Computed values

barium germanide (Ba7Ge6) (Pnma, orthorhombic) was studied in hybrid DFT (HSE06), where its calculated band gap equals 0.0 eV.
intermetallic Ag5Zn2Sn (Immm, orthorhombic) was studied in DFT (r2SCAN), where its shortest Ag–Zn distance equals 2.64 angstrom and its distance between nearest tin atoms equals 2.99 angstrom.
Within DFT (r2SCAN), the (31-2) surface of X2-Y2SiO5 (C2/c) is found to have a surface energy σ of 1.3 J m-2.
Within DFT (r2SCAN), Tm3CuSiS7 (P63, hexagonal) (remark: 4f levels left out) is found to have a ΔE_hull of 0.0 meV atom⁻¹ and a density of 5.86 g cm⁻³.
Within DFT (PBEsol), SrCaNI (R-3m) is found to have a c33 of 92.12 GPa, a c44 of 27.33 GPa, a polycrystalline Poisson's ratio ν (Hill average) of 0.248, an isotropic aggregate V_P of 4.446 km s⁻¹, a transverse elastic wave velocity in the polycrystal of 2.574 km s⁻¹ and a θ_D^el of 295.0 K.
calcium zinc gallium germanide (Ca2Zn4GaGe3) (P-4m2, tetragonal) was studied in DFT (r2SCAN), where its ε_1 at 633 nm equals 8.0 and its absorptive part ε_2 of the complex permittivity for 633 nm light equals 21.
a Fe2O3 (0001) (R-3c)/CdSe (111)A (F-43m) junction was studied in r2SCAN+rVV10, where its work of separation (WoS) equals 1.03 J m-2, its d_min (film–substrate) equals 2.32 angstrom and its interface dipole barrier equals -0.37 eV.
Within DFT (r2SCAN), rubidium tin bromide (Rb3SnBr6) (R-3, rhombohedral) is found to have an E_g (r2SCAN, no SOC) of 0.53 eV.
Ba8Sr6Pt (R-3) was studied in DFT (r2SCAN), where its shear modulus G equals 5.7 GPa, its Young's modulus equals 14.5 GPa, its ν equals 0.28, its density equals 3.38 g cm⁻³, its bulk modulus of elasticity equals 10.8 GPa and its elastic anisotropy index Aᵁ equals 3.5.
Within r2SCAN+U, rubidium thallium molybdenum fluoride (Rb2TlMo3F12) (C2/m, monoclinic) is found to have a ΔE_f of -2.8 eV/atom.
lanthanum ruthenium iridium phosphide (LaRuIrP2) (I-4m2, tetragonal) was studied in DFT (r2SCAN), where its principal component of the electric field gradient at the phosphorus site equals 1.86 ×10²¹ V/m² and its (V_xx − V_yy)/V_zz at the P site equals 0.59.
Mn4InC2As (P-6m2, hexagonal) was studied in DFT (r2SCAN), where its volume-normalised absorption cross-section of a small spherical particle in water over 400–700 nm equals 10 μm²/μm³ and its volume-normalised absorption cross-section of a small spherical particle in water over 700–1350 nm equals 3.5 μm²/μm³.